formula & space group & method & result \\
\hline
Ag2CuBrCl3 & R-3m & r2SCAN+U & mean Bader effective charge Q_B of Ag 0.67 e; mean Bader effective charge Q_B of Cu 0.75 e; mean Bader effective charge Q_B of Br -0.40 e; mean Bader effective charge Q_B of Cl -0.57 e \\
Au7Ga2Sr2 & C2/m & DFT (r2SCAN) & mean Bader effective charge Q_B of Sr 1.46 e; mean Bader effective charge Q_B of Au -0.56 e; mean Bader effective charge Q_B of Ga 0.51 e \\
Co2GeHf & Fm-3m & DFT (r2SCAN) & mean Bader effective charge Q_B of Co -0.51 e; mean Bader effective charge Q_B of Hf 1.48 e; mean Bader effective charge Q_B of Ge -0.45 e \\
Ag6CdF12 & R-3 & DFT (r2SCAN) & mean Bader effective charge Q_B of Ag 1.13 e; mean Bader effective charge Q_B of Cd 1.52 e; mean Bader effective charge Q_B of F -0.69 e \\
Au4CuGa2La & R-3m & DFT (r2SCAN) & mean Bader effective charge Q_B of La 1.71 e; mean Bader effective charge Q_B of Cu 0.34 e; mean Bader effective charge Q_B of Au -0.78 e; mean Bader effective charge Q_B of Ga 0.53 e \\
Ba3S5Zr & I4/mcm & r2SCAN+rVV10 & mean Bader effective charge Q_B of Ba 1.49 e; mean Bader effective charge Q_B of Zr 2.02 e; mean Bader effective charge Q_B of S -1.30 e \\
C24H28N2 & P-1 & r2SCAN+rVV10 & mean Bader effective charge Q_B of C 0.08 e; mean Bader effective charge Q_B of H 0.01 e; mean Bader effective charge Q_B of N -1.20 e \\
PVZr & Pnma & DFT (r2SCAN) & mean Bader effective charge Q_B of Zr 1.36 e; mean Bader effective charge Q_B of V 0.56 e; mean Bader effective charge Q_B of P -1.92 e \\